Calculated properties

Nb₂S₂IBr (space group Imm2); r2SCAN+rVV10 shifted to the HSE06 gap; theoretical absorption onset energy minus bandgap 0.00 eV; threshold energy for direct absorption of 10 per micrometer 1.45 eV; ideal solar cell efficiency for a 0.5 μm thick absorber with direct absorption only 28.8 %
LaIr₃Zn₂ (space group P6/mmm), neutral native Zn interstitial, 36-atom cell; DFT-r2SCAN; mean density of states in a window of roughly ±0.4 eV centred on EF 0.668 states/eV per atom